formula & space group & theory & result \\
\hline
rhombohedral AsP & R$\bar{3}$m & r2SCAN+D3(BJ) & cell volume V (hexagonal axes, 12 atoms) 240.4 Å³ \\
orthorhombic GdCrB$_4$ & Pbam & r2SCAN & cell volume V (24 atoms) 240.2 Å³; volume per atom 10.01 Å³ \\
YFeSi & P4/nmm & r2SCAN & cell volume V 105.4 Å³; number of atoms in the cell 6 \\
orthorhombic SnGeSi$_2$O$_8$ & Cmmm & MACE-MPA-0 (machine-learned potential) & cell volume V 228.9 Å³; number of formula units Z 2 \\
Sr2SnTiO6 & P4/mmm & PBE & cell volume V (Z = 1) 130.5 Å³; volume per atom 13.05 Å³ \\
kesterite copper zinc germanium selenide & - & PBE & cell volume V 362.1 Å³; number of atoms in the cell 16 \\
orthorhombic HfVTi$_2$N$_4$ & Pmmm & PBEsol & cell volume V (Z = 1) 77.53 Å³ \\
tetragonal ordered CuIn$_{0.5}$Al$_{0.5}$Te$_2$ & I$\bar{4}$2m & r2SCAN & cell volume V 460.8 Å³; number of atoms in the cell 16 \\
LiH2N & Fddd & PBE+D3 & cell volume V (64 atoms) 485.2 Å³ \\
monoclinic ZrTi$_2$C & C2/m & HSE06 & cell volume V 126.1 Å³; number of atoms in the cell 8 \\
tetragonal Cs$_2$CuBrCl$_6$ & I4/mmm & r2SCAN & cell volume V (20 atoms) 612.9 Å³ \\
tetragonal Y$_2$CoAl$_4$Ge$_2$ & I4/mmm & PBEsol & cell volume V (Z = 2) 323.1 Å³ \\
trigonal AlAgCu$_2$ & P$\bar{3}$m1 & EAM (force field) & cell volume V 58.58 Å³; number of atoms in the cell 4 \\
trigonal TiVAs$_2$ & P$\bar{3}$m1 & PBEsol & cell volume V (Z = 1) 63.76 Å³ \\
monoclinic In$_3$Bi$_3$S$_2$Se$_2$Te$_5$ & Cm & PET-MAD-S 1.6+D3(BJ) (machine-learned potential) & cell volume V 901.3 Å³; number of atoms in the cell 30 \\
orthorhombic HFeSe$_2$ & Pnnm & LDA & cell volume V (Z = 2) 106.3 Å³ \\